Simulation summary

crystal; symmetry; theory; result
Na4MgZn3As4; I-42m; DFT-LDA; "unit cell volume 471.6 Å³; number of atoms in the cell 24"
Sr2MgAlN3; P21/c; r2SCAN meta-GGA; unit cell volume (28 atoms) 415.2 Å³
Cu2HgSiSeS3; Cm, #8; HSE06 hybrid DFT; unit cell volume (16 atoms) 324.8 Å³
Sc4PN3; Pm-3m, #221; PET-OMat-S (machine-learned potential); "unit cell volume 107.7 Å³; number of formula units Z 1"
Sc2InTe; P6_3/mmc, #194; r2SCAN meta-GGA; "unit cell volume 204.3 Å³; number of atoms in the cell 8"
Ti2SiGe; Cmmm; PET-OMat-S (machine-learned potential); "unit cell volume 123.5 Å³; number of atoms in the cell 8"
Ni2ZrS4; Cmmm, #65; r2SCAN+rVV10; "unit cell volume 240.9 Å³; number of atoms in the cell 14"
SnMoO4F2; Pmmm, #47; WC; unit cell volume (8 atoms) 123.6 Å³
WVC2; P-4m2, #115; MACE-MPA-0 (machine-learned potential); "unit cell volume (Z = 1) 47.03 Å³; volume per atom 11.76 Å³"
La3Fe2Ti2O12; R3, #146; r2SCAN meta-GGA; "unit cell volume (hexagonal axes) 721.6 Å³; number of atoms in the cell 57"
magnesium tetraboride; Pnma, #62; r2SCAN meta-GGA; "unit cell volume 177.6 Å³; number of atoms in the cell 20"
Sc4CSeS2; P-1; DFT (PBEsol); "unit cell volume 264.8 Å³; number of atoms in the cell 16; volume per atom 16.55 Å³"
BaSrScHfO6; F-43m, #216; r2SCAN meta-GGA; "unit cell volume 571.2 Å³; number of formula units Z 4"
Ga2PSb; P3m1, #156; MACE-MPA-0 (machine-learned potential); "unit cell volume 102.0 Å³; number of formula units Z 1"
TaNO; C2/m; SevenNet-l3i5 (machine-learned potential); "unit cell volume (24 atoms) 330.4 Å³; volume per atom 13.77 Å³"
CaAu6Ga3; P1; r2SCAN meta-GGA; "unit cell volume (10 atoms) 202.4 Å³; volume per atom 20.24 Å³"
pyrochlore-type PbTcO3; -; r2SCAN meta-GGA; unit cell volume (Z = 16) 1115 Å³
niobium monophosphide; P-6m2, #187; r2SCAN meta-GGA; "unit cell volume 31.96 Å³; number of formula units Z 1"
MgIrH; P4/mmm, #123; r2SCAN meta-GGA; "unit cell volume 32.91 Å³; number of atoms in the cell 3"
Ti4RuPd; P4/mmm, #123; MACE-MPA-0 (machine-learned potential); "unit cell volume 93.89 Å³; number of formula units Z 1; volume per atom 15.65 Å³"
CaGaN; P4/nmm; r2SCAN+rVV10; unit cell volume (6 atoms) 94.08 Å³
Hf2TiSe4Te2; P3m1, #156; r2SCAN+D3(BJ); "unit cell volume 234.0 Å³; number of formula units Z 1"
HgZnTe2; P3m1, #156; DFT-LDA; "unit cell volume (4 atoms) 122.1 Å³; volume per atom 30.52 Å³"
Cs3Ni2Se4; P2_1/m, #11; r2SCAN meta-GGA; "unit cell volume 605.9 Å³; number of atoms in the cell 18"